Sr3V2O8 [R-3m], Hf substituting for V, 1 in 4; GGA-PBEsol; substitution energy: 2.13 eV
tetragonal Ag₂Bi₂O₂SSe [P4mm]; HSE06; calculated band gap: 1.22 eV
monoclinic SbP₅ [P2₁/m]; r²SCAN; formation energy: 0.09 eV per atom
Ba2Cu2Te4O11Br2 [P-1]; r²SCAN; net magnetic moment: 0.00 μB per atom
orthorhombic Ba₂VSe₃F₂ [Pnma]; r²SCAN; bulk modulus: 41 GPa
hexagonal LiMg₄Ru₂H₁₃ [P6₃/mmc]; HSE06; calculated least direct gap: 4.53 eV; calculated band gap with spin-orbit coupling: 4.50 eV
cubic MnFeRhGe [F-43m]; GGA-PBEsol; volume: 12.3 Å³ per atom
tetragonal CuSiP₂ [I-42d]; r²SCAN; plasma frequency: 3.89 eV; rms Fermi velocity: 4.08 ×10⁵ m/s; resistivity times mean free path: 15.2 ×10⁻¹⁶ Ω m²; lowest plasma frequency: 3.77 eV; highest plasma frequency: 4.13 eV; resistivity times mean free path along best axis: 14.4 ×10⁻¹⁶ Ω m²
cubic SrY₁₂Co₆ [Im-3]; r²SCAN; states at the Fermi level: 0.59 per eV per atom
Hf3Fe8Ga [R3m]; r²SCAN with spin–orbit coupling; spin magnetisation: 1.07 T
orthorhombic TbPS [Pnma], at 300 K; r²SCAN; median free path (heat carriers): 34 nm; median speed (heat carriers): 2.5 km/s; median lifetime (heat carriers): 13 ps
rhombohedral YCo₃ [R-3m]; r²SCAN; net magnetic moment: 0.00 μB per atom [lab value: YCo3 (phase not stated): saturation moment per atom 0.38 μB (4.2 K, crystalline compound)]
monoclinic PdIr₃Se₈ [C2/m]; r²SCAN+rVV10; resistivity times mean free path along worst axis: 27.3 ×10⁻¹⁶ Ω m²
orthorhombic Sr₂Pd₂Sn [Fdd2]; r²SCAN; absorption of a small sphere in water (400 to 700 nm): 26 μm²/μm³; absorption of a small sphere in water (700 to 1350 nm): 4.4 μm²/μm³
NdOBr(001) on top of LaOBr(001); r²SCAN+rVV10; work of separation: 0.500 J/m²; shortest distance across: 3.50 Å; interface dipole: 0.118 eV
tetragonal U₂IrC₂ [I4/mmm]; r²SCAN; bulk modulus: 180 GPa
monoclinic LiErP₄O₁₂ [C2/c]; r²SCAN; rms displacement along one axis at 0 K (Li): 0.084 Å; rms displacement along one axis at 0 K (Er): 0.032 Å; rms displacement along one axis at 0 K (P): 0.041 Å; rms displacement along one axis at 0 K (O): 0.059 Å
cubic YF₃ [Pm-3m]; r²SCAN; mean Bader charge (Y): 2.43 e; mean Bader charge (F): -0.81 e
tetragonal LuZrTi₄Co₆ [I4/mmm]; GGA-PBEsol; formation energy: -0.36 eV per atom
tetragonal LaNi₂Ge₂ [P4/nmm]; r²SCAN; states at the Fermi level per eV per atom of its element (La 5d): 0.72; states at the Fermi level per eV per atom of its element (La 4f): 0.086; states at the Fermi level per eV per atom of its element (Ni 3d): 0.69; states at the Fermi level per eV per atom of its element (Ge 4s): 0.042; states at the Fermi level per eV per atom of its element (Ge 4p): 0.40
orthorhombic Ca₃PdGe₃ [Cmcm], neutral germanium interstitial (Geᵢ), 28-atom cell; r²SCAN; density of states within about 0.4 eV of the Fermi level: 0.333 states/eV per atom
hexagonal Zr₅Si₃N [P6₃/mcm], wavelength: 920, thickness: 10; r²SCAN; least plasma energy over polarisations: 2.21 eV; ratio of the second-greatest to the greatest of the three principal plasma energies: 0.65; reflectance at 920 nm: 49 %; plasmonic quality −ε1/ε2 at 920 nm: 0.00; lightness L*: 75; redness a*: 1
orthorhombic Ag₂HgSiTe₂Se₂ [Fmm2]; r²SCAN with spin–orbit coupling; valence spin splitting: 26 meV; valence spin splitting coefficient α: 0.49 eV Å; conduction spin splitting: 42 meV; conduction spin splitting coefficient α: 1.5 eV Å
monoclinic Zr₂MoO₆ [C2/m]; HSE06; calculated least direct gap: 1.78 eV